Simulation summary

compound & symmetry & case & functional & remark & result \\
\hline
Sr3Sc4O9 & R3, #146 & missing O atom (v_O), 9b site (0.01, 0.57, 0.03) & r2SCAN with HSE06 band edges & The perfect crystal gains by a distortion that a defect or a carrier set off in another calculation, so it is probably unstable at 0 K, and these numbers are for the undistorted form & emission width at 300 K (hole capture at charge +1) 0.68 eV \\
Mg4Nb2O9 & P-3c1 & - & PBEsol & - & mean electron effective mass 1.30 m_e \\
In3GaSe3S & - & neutral S-on-In antisite (next to 1 Ga and 3 Se) in a sheet, 32-atom cell & r2SCAN & doubtful & ionization energy 6.00 eV \\
NbIrIn & P-62m, #189 & - & HSE12s & - & theoretical band gap 0.00 eV \\
ordered SrSe0.75S0.25 & R-3m, #166 & N incorporated on the S sublattice (N_S), in the growth limit that most favours this defect & r2SCAN+rVV10 with HSE06 band edges & - & formation energy with Fermi level at valence band top (charge +2) 0.73 eV; formation energy with Fermi level at valence band top (charge 0) 1.46 eV; formation energy with Fermi level at valence band top (charge -1) 2.92 eV \\
Co2BiSbO6 & R-3, #148 & NSP calculation & PBEsol & - & volume 13.1 Å³/atom \\
orthorhombic SiSe2 & Ibam, #72 & P incorporated on the Si sublattice (P_Si) & r2SCAN+rVV10 with HSE06 band edges & - & unpaired electrons (charge +1) 0.00; unpaired electrons (charge 0) 1; unpaired electrons (charge -1) 0.00 \\
YCrS3 & Pnma, #62 & at T = 600 K & r2SCAN & - & cubic forces at classical thermal displacements percent of harmonic 23; four phonon percent of heat carrying phonons scattering 24; tunnelling percent of conductivity 25 \\